- barium palladium sulfide (Ba6PdS5) [C2/m]: r2SCAN+rVV10 shifted to the HSE06 gap calculated offset of the absorption onset above the band gap 0.12 eV, energy at which direct absorption first reaches 10 per micrometre 2.32 eV, linear absorption coefficient (direct transitions, 589 nm) 0.00 per μm, ideal solar cell efficiency η (thickness L = 0.5 μm, direct absorption) 16.8 %
- SnS2(0001) covered by CaCO3(10-14): r2SCAN+rVV10 work of separation W_sep 0.298 J/m2, closest atomic contact across the interface 3.02 Å, dipole potential step across the interface 0.0347 eV
- RbKSiOSeS [P-1]: r2SCAN+rVV10 VB1–VB2 splitting 0.12 eV
- calcium titanium nitride (Ca4TiN4) [P-1]: HSE06 magnetic moment 0.0 μB/atom
- VRe2 [I4/mmm]: BEEF-vdW lowest optical phonon frequency at Γ (imaginary shown as negative) 143.3 cm-1
- ZrGa2-type TiAl2, calculated at 300 K: r2SCAN median mean free path Λ of thermal energy carriers 28 nm, median velocity of the phonons responsible for heat conduction 3.6 km/s, median phonon lifetime (heat-carrying modes) 9.3 ps
- scandium hafnium silicide (ScHf3Si4) [Pm]: r2SCAN bulk modulus K 146 GPa
- Mg2Ge3O8 [C2/m], Sb on Ge's site, site 4h at 0 0.26 0.5: DD-RSH-CAM (1+/1−) CTL above the VBM 6.15 eV, (1+/1−) CTL below the CBM 1.06 eV
- CaLaNi [Cmcm]: r2SCAN magnitude of CQ(La) 22.4 MHz, highest-frequency La NQR line 4.79 MHz, principal EFG component Vzz at the Ni site 4.79 ×10²¹ V/m², (Vxx − Vyy)/Vzz at the Ni site 0.61, magnitude of CQ(Ni) 18.8 MHz, highest-frequency Ni NQR line 9.95 MHz
- Mg2Cd2O3(OH)2 [P-3m1]: r2SCAN+rVV10 cell volume per atom 10 Å³ per atom
- a-Al2O3: r2SCAN+rVV10 (remark: a learned potential made the glass) Born effective charge averaged over Al atoms 2.75 e, Born effective charge averaged over O atoms -1.83 e
- B19 TiAu martensite, +0.5% (001) biaxial strain: HSE06 (remark: doubtful: the average over energy may be far from the value at the Fermi level itself, and can even change the other way) N(E) within ~0.2 eV of EF 0.505 states/eV per atom
- Ba-Pt-Au compound Ba6Pt2Au [P-31m], (10-10) slab, 20.5 Å thick: PBEsol N(E) within ~0.2 eV of EF 0.715 states/eV per atom
- strontium europium niobium oxide (Sr2EuNbO6) [P21/c]: r2SCAN principal EFG component Vzz at the Sr site -4.99 ×10²¹ V/m², (Vxx − Vyy)/Vzz at the Sr site 0.08, magnitude of CQ(Sr) 36.8 MHz, highest-frequency Sr NQR line 6.13 MHz, principal EFG component Vzz at the Nb site 1.78 ×10²¹ V/m², (Vxx − Vyy)/Vzz at the Nb site 0.88
- AgAlGeO4 [I-4], (110) surface, ending in O over AgAl, from the bulk band edges: r2SCAN surface ionization potential 7.2 eV
- lanthanum aluminum oxide (La3Al2O7) [I4/mmm]: r2SCAN optical absorption per unit volume of a small spherical particle in water between 400 and 700 nm 8.5 μm²/μm³, optical absorption per unit volume of a small spherical particle in water between 700 and 1350 nm 8.6 μm²/μm³